Calculations on LuScZrO5 [Cc] with r²SCAN yield a magnetic moment of 0.00 μB/formula unit.
With OFR2, we obtain for tetragonal VPd$_2$Ge [I4/mmm, no. 139] (remark: not the ground state) a magnetic moment of 1.2 μB per formula unit.